Computed values

Q: What does DFT-r2SCAN give for monoclinic cerium diphosphide (space group P21/c)?
A: The slope of ln(magnetic moment) vs. ln(volume) is 0.87 and the K is 64.7 GPa.

Task: estimate the DD-RSH-CAM result for orthorhombic PbAg2GeO4 (space group I222) (P = 16 GPa).
Answer: theoretical E_gap 2.44 eV

Q: What does DFT-r2SCAN give for trigonal Zn3MnS4 (space group P3m1)?
A: The single-crystal elastic constant C11 is 113 GPa, the single-crystal elastic constant C12 is 53.8 GPa, the single-crystal elastic constant C13 is 46.4 GPa, the single-crystal elastic constant C33 is 139 GPa, the single-crystal elastic constant C44 is 24.2 GPa and the single-crystal elastic constant C14 is -0.3 GPa.

Q: What does DFT-r2SCAN give for wurtz-stannite Li2CdSnS4?
A: The powder SHG coefficient is 5.78 pm/V, the largest nonlinear optical coefficient d with fundamental and second harmonic polarised in the same direction is 11.7 pm/V and the Miller δ is 0.126 pm/V.

Task: estimate the r²SCAN+rVV10 result for monoclinic gallium(III) telluride (space group Cc) (at 600 kelvin).
Answer: κL 1.5 W m-1 K-1, lattice thermal conductivity κ_pure of isotopically pure material 1.5 W m-1 K-1, lattice thermal conductivity at a grain size of 100 nm 1.1 W m-1 K-1, lattice thermal diffusivity αL 1.2 mm²/s, CV per unit volume 1.32 MJ/(m³ K) and heat-capacity-weighted anharmonic linewidth-to-frequency ratio in percent 2.7

Task: estimate the PBEsol+DMFT result for NiSnSeS2 (space group C2/m).
Answer: largest paramagnetic-state d-shell local moment at long times 0.023 μ_B and maximum short-time (τ = 0) d-shell moment 0.952 μ_B

Q: What does DFT-r2SCAN give for monoclinic Ag2Hg2SiSe3S2 (space group C2)?
A: The signed distance to the hull of all other phases (positive above) is 40 meV/atom.

Task: estimate the r²SCAN + SOC result for free holes in hexagonal indium monosulfide (space group P63/mmc).
Answer: Seebeck coefficient α for a doping density of 1e+18/cm³ at 900 K 607 μV/K, Seebeck coefficient α for a doping density of 1e+19/cm³ at 900 K 409 μV/K and Seebeck coefficient α for a doping density of 1e+20/cm³ at 900 K 217 μV/K

Q: What does r²SCAN+rVV10 shifted to the HSE06 gap give for triclinic C14H15FN2O2S (space group P-1)?
A: The RI (long-wavelength limit) is 1.78, the high-frequency dielectric constant is 3.16, the refractive index at 589 nm is 1.83, the optical birefringence (λ → ∞) is 0.148, the double refraction for 589 nm light is 0.195 and the Abbe number Vd is 18.

Task: estimate the DFT-HSE06 result for triclinic InPO4·H2O (space group P-1).
Answer: theoretical E_gap 5.56 eV

Task: estimate the r²SCAN+U+rVV10 result for monoclinic K2NaCu2Cl6 (space group C2/m).
Answer: average Bader charge of K 0.88 e, average Bader charge of Na 0.88 e, average Bader charge of Cu 0.75 e and average Bader charge of Cl -0.69 e

Task: estimate the DFT-r2SCAN result for tetragonal TiRh4Zn2In (space group P4/mmm).
Answer: free-carrier plasma energy without interband screening 3.65 eV, minimum principal-axis bare plasma energy ħω_p,min 3.56 eV, lowest plasmon energy ħω_pl 13.53 eV, opaque-surface solar absorptance α_sol 45 %, luminous transmittance T_lum for a 10 nm thin film 17 % and hyperbolic spectral bandwidth Δ(ħω) 0.00 eV